[r2SCAN meta-GGA] HfTaNbIr in F-43m, no. 216 (remark: metallic, and in good metals electrons carry most of the heat): κ_e (Wiedemann–Franz, 300 K) = 31 W/mK, Pugh ratio (K/G) = 2.67, longitudinal wave velocity = 4.54 km s⁻¹, transverse acoustic velocity = 2.27 km s⁻¹, Debye sound velocity v_D = 2.55 km s⁻¹, Debye temperature T_D = 294 K, lower limit of lattice thermal conductivity = 0.76 W/mK
[r2SCAN meta-GGA] HfTiMoNi in P4mm, no. 99 (remark: metallic, and in good metals electrons carry most of the heat): κ_e (Wiedemann–Franz, 300 K) = 27 W/mK, Pugh ratio (K/G) = 3.08, longitudinal wave velocity = 4.85 km s⁻¹, transverse acoustic velocity = 2.31 km s⁻¹, Debye sound velocity v_D = 2.60 km s⁻¹, Debye temperature T_D = 308 K, lower limit of lattice thermal conductivity = 0.84 W/mK
[r2SCAN meta-GGA] SrPtP in P-6m2, no. 187 (remark: metallic, and in good metals electrons carry most of the heat): κ_e (Wiedemann–Franz, 300 K) = 26 W/mK, Pugh ratio (K/G) = 2.28, longitudinal wave velocity = 4.33 km s⁻¹, transverse acoustic velocity = 2.28 km s⁻¹, Debye sound velocity v_D = 2.55 km s⁻¹, Debye temperature T_D = 271 K, lower limit of lattice thermal conductivity = 0.63 W/mK
[r2SCAN meta-GGA] Pd7Se2 in P2_1/c, no. 14 (remark: metallic, and in good metals electrons carry most of the heat): Wiedemann–Franz estimate of the electron thermal conductivity in PBEsol at room temperature = 8.8 W/mK, Pugh ratio (K/G) = 4.43, longitudinal wave velocity = 4.23 km s⁻¹, transverse acoustic velocity = 1.76 km s⁻¹, Debye sound velocity v_D = 1.99 km s⁻¹, Debye temperature T_D = 236 K, lower limit of lattice thermal conductivity = 0.68 W/mK